Simulation summary

Calculations on tetragonal Pd4ZrMg3 [P4/mmm] with PET-OMat-S (machine-learned potential) yield a unit cell volume of 134.5 Å³, a number of atoms in the cell of 8 and a volume per atom of 16.81 Å³.
With DFT-PBEsol, we obtain for monoclinic BiZn3I3 [Pm] a unit cell volume (7 atoms) of 241.9 Å³.
With DFT-PBE, we obtain for hexagonal BeInAs [P6_3/mmc] a unit cell volume of 126.2 Å³, a number of atoms in the cell of 6 and a volume per atom of 21.03 Å³.
Calculations on hexagonal W4TaZr [P6_3mc] with vdW-DF-cx yield a unit cell volume (Z = 2) of 211.4 Å³ and a volume per atom of 17.61 Å³.
With DFT-r2SCAN, we obtain for monoclinic LiGeAsO5 [C2/m] a unit cell volume (32 atoms) of 342.1 Å³.
With DFT-r2SCAN, we obtain for monoclinic TaScBa2S6 [P2_1/c] a unit cell volume of 479.6 Å³ and a number of formula units Z of 2.
Calculations on wurtzite ZnTe with MACE-MPA-0 (machine-learned potential) yield a unit cell volume of 119.7 Å³, a number of atoms in the cell of 4 and a volume per atom of 29.92 Å³.
Calculations on tetragonal Ga2Hf9MgSb4 [I-42m] with r2SCAN+rVV10 yield a unit cell volume of 648.6 Å³ and a number of atoms in the cell of 32.
Calculations on RhCo [P-6m2] with PET-OMat-S (machine-learned potential) yield a unit cell volume of 25.43 Å³ and a number of formula units Z of 1.
With DFT-r2SCAN, we obtain for orthorhombic Ta3TiB4 [Amm2] a unit cell volume of 176.6 Å³, a number of atoms in the cell of 16 and a volume per atom of 11.04 Å³.
With r2SCAN+rVV10, we obtain for monoclinic PdAgO2 [P2/m] a unit cell volume (Z = 2) of 104.2 Å³.
With DFT-HSE06, we obtain for rhombohedral IrCo3TaNb [R3m] (remark: doubtful) a unit cell volume (hexagonal axes, Z = 3) of 253.9 Å³.